* AgGa2AsSe2 (space group I-4m2): r2SCAN+rVV10 nearest neighbours (Ga–As) 2.43 Å, nearest neighbours (Ga–Se) 2.44 Å, nearest neighbours (Ag–Se) 2.63 Å
* rubidium magnesium cobalt bromide (RbMgCo₂Br₈) (space group P-1, no. 2): r2SCAN+U+rVV10 nearest neighbours (Co–Br) 2.38 Å, nearest neighbours (Mg–Br) 2.65 Å, nearest neighbours (Rb–Br) 3.67 Å
* iron disilicide (space group P4/mmm, no. 123): DFT-r2SCAN nearest neighbours (Si–Si) 2.34 Å, nearest neighbours (Fe–Si) 2.35 Å
* zirconium indium silicide (Zr₅In₂Si₂) (space group Cmce, no. 64): DFT-r2SCAN nearest neighbours (Si–Si) 2.45 Å, nearest neighbours (Zr–Si) 2.67 Å, nearest neighbours (Zr–In) 2.96 Å
* zinc silicate (space group Pnma, no. 62): DFT-r2SCAN nearest neighbours (Si–O) 1.62 Å, nearest neighbours (Zn–O) 2.04 Å
* La₂ZnIn₃ intermetallic (space group Cm, no. 8): DFT-r2SCAN nearest neighbours (Zn–In) 2.77 Å, nearest neighbours (In–In) 2.91 Å, nearest neighbours (La–In) 3.33 Å
* manganese palladium germanide (MnPd₈Ge₂) (space group Cm, no. 8): DFT-r2SCAN nearest neighbours (Pd–Ge) 2.47 Å, nearest neighbours (Mn–Pd) 2.57 Å
* Ca₃Cu₈Zn intermetallic (space group R3m, no. 160): DFT-r2SCAN nearest neighbours (Cu–Cu) 2.51 Å, nearest neighbours (Cu–Zn) 2.83 Å, nearest neighbours (Ca–Cu) 2.85 Å
* Ac₂S₂Se (space group P-3m1, no. 164): r2SCAN+rVV10 nearest neighbours (Ac–S) 2.91 Å, nearest neighbours (Ac–Se) 3.36 Å
* cesium mercury cadmium fluoride (CsHgCdF₆) (space group C2/m, no. 12): DFT-r2SCAN nearest neighbours (Hg–F) 2.04 Å, nearest neighbours (Cd–F) 2.13 Å, nearest neighbours (Cs–F) 2.99 Å
* Ca₃La₃Au₄ intermetallic (space group Amm2, no. 38): DFT-r2SCAN nearest neighbours (Ca–Au) 3.15 Å, nearest neighbours (La–Au) 3.16 Å
* Cs3Rb2(O2)4 (space group C2/m): r2SCAN+rVV10 nearest neighbours (O–O) 1.33 Å, nearest neighbours (Rb–O) 2.72 Å, nearest neighbours (Cs–O) 2.95 Å